{"compound": "orthorhombic Sr₃MnFeO₇", "space_group": "Cmcm", "method": "GGA-PBEsol", "remark": "not the ground state", "volume of the unit cell (Z = 4) [Å³]": 573.9}
{"compound": "trigonal Ti₄ZrSe₁₀", "space_group": "P3̄m1", "method": "optPBE-vdW", "unit cell volume [Å³]": 354.5, "number of formula units Z": 1}
{"compound": "monoclinic V₂F₇", "space_group": "C2/c", "method": "r²SCAN+U", "cell volume V (Z = 4) [Å³]": 514.8, "volume per atom [Å³]": 14.30}
{"compound": "tetragonal Hf₃Ge", "space_group": "P4₂/n", "method": "GGA-PBEsol", "unit cell volume (Z = 8) [Å³]": 631.4}
{"compound": "rhombohedral HgPbO₃", "space_group": "R3c", "method": "LDA", "unit cell volume (hexagonal axes) [Å³]": 414.3, "number of formula units Z": 6}
{"compound": "h-boron nitride", "space_group": "P6₃/mmc", "method": "rev-vdW-DF2", "unit-cell volume [Å³]": 35.86, "number of atoms in the cell": 4, "volume per atom [Å³]": 8.964}
{"compound": "orthorhombic ScOsP", "space_group": "Pnma", "method": "r²SCAN", "unit cell volume [Å³]": 181.4, "number of atoms in the cell": 12}
{"compound": "orthorhombic Ta₃CoB₄", "space_group": "Immm", "method": "GGA-PBE", "cell volume (16 atoms) [Å³]": 179.5}
{"compound": "trigonal CdBe₃S₄", "space_group": "P3m1", "method": "WC", "volume of the conventional unit cell (Z = 1) [Å³]": 132.4, "volume per atom [Å³]": 16.55}
{"compound": "LiSr2Ge2", "space_group": "P4/mbm", "method": "r²SCAN", "cell volume (10 atoms) [Å³]": 285.2}
{"compound": "hexagonal SrCu", "space_group": "P6₃/mmc", "method": "LDA", "cell volume V (Z = 4) [Å³]": 227.8}
{"compound": "tetragonal Cd₂SeTe", "space_group": "P4̄m2", "method": "LDA", "unit cell volume (4 atoms) [Å³]": 118.8}
{"compound": "orthorhombic Sr₂PdPt₅Al₄", "space_group": "Cmmm", "method": "LDA", "cell volume V (24 atoms) [Å³]": 420.7}
{"compound": "rhombohedral AlIrF₆", "space_group": "R3̄", "method": "r²SCAN", "conventional cell volume (hexagonal axes, Z = 3) [Å³]": 270.9, "volume per atom [Å³]": 11.29}
{"compound": "orthorhombic RbH₂I", "space_group": "Pmmn", "method": "rVV10", "cell volume [Å³]": 214.0, "number of atoms in the cell": 8}
{"compound": "triclinic SrAg₂SiS₃Se", "space_group": "P1", "method": "r²SCAN", "unit-cell volume [Å³]": 182.3, "number of formula units Z": 1}
{"compound": "AlGa3GeO8", "space_group": "Cm", "method": "r²SCAN", "cell volume (Z = 2) [Å³]": 274.3, "volume per atom [Å³]": 10.55}
{"compound": "Ra2CuUS5", "space_group": "Cmc21", "method": "r²SCAN+rVV10", "volume of the conventional unit cell [Å³]": 964.4, "number of formula units Z": 4}
{"compound": "Li2CrO3", "space_group": "Immm", "method": "r²SCAN+U", "cell volume (12 atoms) [Å³]": 96.84}
{"compound": "tetragonal CaBiO₂I", "space_group": "I4mm", "method": "r²SCAN+rVV10", "unit cell volume [Å³]": 210.3, "number of atoms in the cell": 10}
{"compound": "HfTiMoO7", "space_group": "Cmcm", "method": "r²SCAN", "cell volume V [Å³]": 508.8, "number of formula units Z": 4}
{"compound": "hexagonal ZrNi₆Si₆", "space_group": "P6/mmm", "method": "r²SCAN", "conventional cell volume (Z = 1) [Å³]": 157.3}
{"compound": "zinc-blende indium(III) nitride", "method": "GFN1-xTB (tight binding)", "unit cell volume (8 atoms) [Å³]": 139.3, "volume per atom [Å³]": 17.41}
{"compound": "monoclinic HfTaTe₄", "space_group": "P2/m", "method": "r²SCAN+rVV10", "cell volume [Å³]": 176.8, "number of formula units Z": 1}